- tetragonal BaPtGe$_3$ (space group I4mm, #107): PBEsol cell volume (Z = 2) 210.9 Å³, volume per atom 21.09 Å³